Compound  Space group  System  Theory  Calculated E_g(surface) [eV]
Cu2ScO4  C2/c  (111) surface, ending in half a plane of Cu over 2 O  r2SCAN  0.46
Sr3Co(CN)3  P63/m, #176  (0001) surface, top layer Sr3Co(CN)3, then Sr3Co(CN)3  r2SCAN  0.58
CuCo(PO4)2  P21/m, #11  (010) surface, top layer O, then O and CuCoP2O4  r2SCAN  0.15
In2(C2O4)(SeO3)2·4H2O  P-1  (010) surface, ending in H over O  r²SCAN+rVV10  3.93
Cr2(SO4)3  R-3, #148  (10-14) surface, top layer O, then CrO2  r²SCAN+U  2.05
beta′-As2Te3  -  (001) surface, top layer 8 Te, then As  r²SCAN+rVV10  0.40
KY2CuS4  Cmcm, #63  (001) surface, top layer half a layer of KCuS, then S  r2SCAN  0.70
CrPS4  C2/m  (111) surface, ending in S over S and Cr  r²SCAN+rVV10  1.34